First-principles data

Compound; Symmetry; Theory; Result
InMgMoO₄; Imma, orthorhombic; r²SCAN; "mean-field estimate of the ordering temperature 744 K; θCW -642 K; spin-wave bandwidth 151 meV; max. magnon speed 72 km s⁻¹"
KFe(SeO4)2; C2/m; r2SCAN+U; "mean-field estimate of the ordering temperature 33 K; θCW -34 K; spin-wave bandwidth 3.5 meV; max. magnon speed 2.9 km s⁻¹"
MnGa2TeSe3; P1; r2SCAN+rVV10; "mean-field estimate of the ordering temperature 25 K; θCW -48 K"
CaO₄V₂; C222₁, orthorhombic; r²SCAN; "mean-field estimate of the ordering temperature 525 K; spin-wave bandwidth 216 meV"
Ca₂O₃Rh; Immm, orthorhombic; r²SCAN; "mean-field estimate of the ordering temperature 794 K; θCW 794 K; spin-wave bandwidth 1150 meV"